Computed values

Ta₄MoTe₁₀ (space group R3m) was studied in r2SCAN+rVV10, where its conventional cell volume (hexagonal axes) equals 1212 Å³, its number of formula units Z equals 3 and its volume per atom equals 26.93 Å³.